First-principles data

AuLi5O4 (space group No. 70); r²SCAN; total spin moment 0.00 μB per formula unit
BaMgZnSb2 (space group P3m1); r²SCAN; total spin moment 0.00 μB per formula unit
Be4W5B4 (space group No. 139); r²SCAN; total spin moment 0.00 μB per formula unit
BeTiC (space group No. 187); r²SCAN; total spin moment 0.00 μB per formula unit
Ba3SiO (space group Pnma); r²SCAN; total spin moment 0.00 μB per formula unit
CaZn8Fe3P8O32 (space group No. 2); r²SCAN+U (remark: the magnetic order is undecided); total spin moment 12.00 μB per formula unit
dimolybdenum trisulfide (space group No. 11); PBE+U (remark: in its own antiferromagnetic order); total spin moment 0.00 μB per formula unit
Co2MnTi (space group No. 123); MS-PBEl (remark: doubtful); total spin moment 5.03 μB per formula unit
GaCu3Se4 (space group No. 121); r²SCAN; total spin moment 0.00 μB per formula unit
NiCo3Fe4 (space group No. 10); r²SCAN; total spin moment 18.25 μB per formula unit
CuCaO2 (space group No. 12); HSE; total spin moment 0.00 μB per formula unit
BeZn5Se4Br4 (space group No. 35); HSE; total spin moment 0.00 μB per formula unit
Cu3VSe2S2 (space group Cmm2); HSE; total spin moment 0.00 μB per formula unit
V5C4 (space group No. 87); GGA-PBEsol; total spin moment 0.00 μB per formula unit
PtZnK2F6 (space group No. 225); r²SCAN; total spin moment 0.00 μB per formula unit
BaPbLaF7 (space group Cm); r²SCAN; total spin moment 0.00 μB per formula unit
MgZn2O3 (space group R3m); r²SCAN; total spin moment 0.00 μB per formula unit
Sc7Rh2Se2 (space group Imm2); r²SCAN; total spin moment 0.00 μB per formula unit
Lu2Mo4Ga3C3 (space group Cmcm); r²SCAN; total spin moment 0.00 μB per formula unit
RhSm2Ge2 (space group No. 12); r²SCAN (remark: 4f moments left out); total spin moment 0.00 μB per formula unit
RuMn5 (space group No. 65); r²SCAN (remark: doubtful: it relaxed to a cell whose proportions differ from the given one's by over 8%; other calculations of this phase find no net moment); total spin moment 9.34 μB per formula unit
TaCu2RbTe4 (space group No. 40); r²SCAN; total spin moment 0.00 μB per formula unit
RuSrTeO6 (space group No. 149); GGA-PBEsol (remark: other calculations of this phase find no net moment); total spin moment 2.00 μB per formula unit
Co2PbF6 (space group No. 162); AM05 (remark: another spin order may be lower); total spin moment 6.00 μB per formula unit